Calculated properties

| formula | symmetry | functional | result |
|---|---|---|---|
| SiN | Pbca | r2SCAN | unit cell volume (Z = 8) 189.0 Å³ |
| Zn16Cu7Gd6 | I-42m | PBE+U | cell volume (Z = 2) 1003 Å³ |
| InGaY2N4 | R3m | PBEsol | volume of the unit cell (hexagonal axes) 375.0 Å³; number of formula units Z 3 |
| SnRhLu | P-62m | r2SCAN | cell volume 180.7 Å³; number of formula units Z 3; volume per atom 20.08 Å³ |
| Cu4SrBa3O8 | Cm | MACE-MPA-0 (machine-learned potential) | volume of the conventional unit cell 526.9 Å³; number of formula units Z 2 |
| Y5SnTe4 | I4/m | r2SCAN+rVV10 | cell volume (Z = 2) 584.6 Å³ |
| Al5P4As | I-4 | PBEsol | cell volume (20 atoms) 418.2 Å³ |
| ZnPb3SSe3 | Amm2 | MS1 | unit cell volume 450.7 Å³; number of atoms in the cell 16 |
| Sr6SiGeO2 | Imm2 | MACE-MPA-0 (machine-learned potential) | volume of the conventional unit cell (20 atoms) 513.2 Å³ |
| In2HgTe2 | R-3m | r2SCAN+rVV10 | volume of the conventional unit cell (hexagonal axes) 553.2 Å³; number of atoms in the cell 15 |
| BiAu3CaF2 | P4/nmm | r2SCAN | unit cell volume (Z = 2) 270.6 Å³ |
| BiCe2Te | P4/mmm | r2SCAN+rVV10 | volume of the unit cell 136.8 Å³; number of atoms in the cell 4 |